Computed values

With MACE-MPA-0 (a learned potential that was trained on PBE), at its own relaxed structure and not DFT's, we obtain for Sc5Sn3 (P63/mcm) a unit-cell volume of 378.4 Å³, a number of atoms in the cell of 16 and a volume per atom of 23.65 Å³.
With PBEsol, we obtain for TaV5N10 (Cm) a unit-cell volume of 345.4 Å³ and a number of atoms in the cell of 32.
With r2SCAN, we obtain for hexagonal perovskite cesium magnesium chloride a unit-cell volume of 285.6 Å³ and a number of formula units Z of 2.
Calculations on RbNaIn4 (P6/mmm) with r2SCAN yield a unit-cell volume of 193.1 Å³ and a number of formula units Z of 1.
With r2SCAN+rVV10, we obtain for NiNb4Te4 (Pbam) a unit-cell volume (Z = 4) of 931.3 Å³.
Calculations on rock-salt MgS (Fm-3m) with r2SCAN yield a unit-cell volume of 140.2 Å³, a number of atoms in the cell of 8 and a volume per atom of 17.53 Å³.
With SCAN+rVV10, we obtain for Pb2TiNbO6 (P4/mmm) a unit-cell volume of 127.0 Å³ and a number of formula units Z of 1.
With r2SCAN, we obtain for ZrGeSi (I41/amd) a unit-cell volume (24 atoms) of 420.5 Å³.
Calculations on KAuRe2O8 (I-4) with SevenNet-l3i5 (machine-learned potential) yield a unit-cell volume (24 atoms) of 402.4 Å³.
With r2SCAN+U, we obtain for HfMoO4 (I41/a) a unit-cell volume of 251.0 Å³ and a number of formula units Z of 4.
Calculations on EuRu2Si2 (I4/mmm) with SevenNet-l3i5 (machine-learned potential) yield a unit-cell volume (10 atoms) of 176.3 Å³.
With CHGNet 0.3.0 (machine-learned potential), we obtain for cubic cesium tin bromide (Pm-3m) a unit-cell volume of 207.6 Å³ and a number of formula units Z of 1.